Computed values

1. Ga₀.₁₆Se₀.₈₄ glass: r2SCAN+rVV10 (remark: a learned potential made the glass) density 4.44 g/cm³
2. NaTeF₅ (space group Pbcm, orthorhombic): diffusion Monte Carlo on cohesion (with LDA's fixed nodes, against r2SCAN+rVV10) correction by diffusion Monte Carlo to the cohesive energy -0.17 eV per atom
3. SrCa₆La (space group C2/m, monoclinic): r2SCAN largest spin moment within a sphere 0.99 μB
4. Cr5Si3 (space group I4/mcm), (001) surface, no spin: r2SCAN surface energy 2.59 J/m2
5. Mn₂VF₆ (space group P4₂/mnm, tetragonal): r2SCAN + spin-orbit coupling magnetic anisotropy constant 0.28 MJ/m³, magnetic anisotropy energy 0.067 meV per magnetic atom
6. CaNi(AsO₄)(OH) (space group P2₁2₁2₁, orthorhombic): r2SCAN+U field gradient Vzz (As) 3.61 ×10²¹ V/m², field gradient's asymmetry (As) 0.88, quadrupole coupling size (As) 27.1 MHz, highest NQR line (As) 15.2 MHz
7. MnB4 (space group Pnnm), (010) surface, 16.0 Å film: HSE06 (remark: doubtful) net magnetic moment 0.20 μB/atom
8. SrPd₂Al₂ (space group P4/nmm, tetragonal): r2SCAN shear modulus 24 GPa, Young's modulus 66 GPa